Simulation summary

We ran the RPA on the volume (on PBEsol's orbitals) on Na2Zn2Si2O7 (Ama2) and found that its volume by the RPA is 12.43 Å³ per atom.